DFT results

Q: What does SCAN give for B2 PdCu?
A: The unit cell volume (2 atoms) is 26.06 Å³.

Q: What does RPBE give for CoRh (Cmcm) (remark: not the ground state)?
A: The cell volume V (Z = 4) is 105.3 Å³.

Task: estimate the r²SCAN result for CsSr₂LaNi₈P₈ (P4mm).
Answer: cell volume V 353.4 Å³ and number of formula units Z 1

Task: estimate the rev-vdW-DF2 result for Sn2HfSiS2Se6 (Cm).
Answer: volume of the conventional unit cell 598.5 Å³ and number of formula units Z 2